Pd2AgZn (Fm-3m, No. 225), under 16 GPa / optB88-vdW (remark: without LO-TO splitting) / highest phonon wavenumber at q = 0 (without LO–TO splitting) 228 cm^-1
half-Heusler LiMgBi / r2SCAN+rVV10 (remark: without LO-TO splitting) / highest phonon wavenumber at q = 0 (without LO–TO splitting) 267 cm^-1